formula; space group; method; result
Pd4Sr3Sb4; Pmmm, no. 47; r2SCAN+rVV10; "cell volume (11 atoms) 276.0 Å³; volume per atom 25.09 Å³"
GaAl3In2N6; P1, no. 1; DFT-PBEsol; "cell volume 144.6 Å³; number of formula units Z 1"